BaZn4Sn3 (P4/mmm, No. 123) / r²SCAN / density 6.51 g/cm³
CeAuCd (P-62m, No. 189) / r²SCAN / density 10.13 g/cm³ / energy above competing phases -47 meV/atom / cohesive energy 3.49 eV/atom / states at Fermi level 0.85 per eV per atom
LiNaTaNbSe6 (Cm), 1 + 1 superlattice / r²SCAN / density 3.753 g/cm³ / mean distance to the nearest neighbour 2.464 Å / lattice constant a 11.54 Å / lattice constant b 7.395 Å / lattice constant c 8.064 Å / β of the conventional cell 90.12 °
hexagonal Li3P (P63/mmc) / r2SCAN+rVV10 / density 1.48 g/cm³ / energy above competing phases -111 meV/atom / cohesive energy 2.89 eV/atom; vs experiment: density 1.43 g/cm³ (hexagonal)
In5SnSb3Te (P1, No. 1) / r2SCAN+rVV10 / density 5.60 g/cm³ / energy above competing phases 10 meV/atom / cohesive energy 2.96 eV/atom
Sb2SiS5 (C2/c, No. 15) / r2SCAN+rVV10 / density 3.56 g/cm³ / energy above competing phases 64 meV/atom / cohesive energy 3.64 eV/atom
Gd3BiTi4O14 (P21) / r2SCAN+U / density 6.82 g/cm³ / energy above competing phases -2 meV/atom
Fe2Ni4MgHgN2 (I4/mmm, No. 139) / r²SCAN / density 8.705 g/cm³ / mean distance to the nearest neighbour 2.075 Å / lattice constant a 5.506 Å / lattice constant c 7.543 Å / mean distance from Hg to its 12 nearest neighbours 2.725 Å / mean distance from Mg to its 12 nearest neighbours 2.725 Å
KBa7V4O16TeI (P1, No. 1) / r²SCAN / density 4.42 g/cm³ / energy above competing phases 66 meV/atom / cohesive energy 5.67 eV/atom
EuPtTiTe5 (Cm) / r²SCAN / density 6.70 g/cm³ / energy above competing phases 50 meV/atom / cohesive energy 3.90 eV/atom / states at Fermi level 0.49 per eV per atom
KSrNbMoO6 (Fddd, No. 70) / r²SCAN / density 5.39 g/cm³ / energy above competing phases 10 meV/atom / cohesive energy 5.90 eV/atom / states at Fermi level 0.08 per eV per atom
amorphous Hf54Bi28Si18 oxide / r2SCAN+rVV10 (remark: a learned potential made the glass) / density 8.04 g/cm³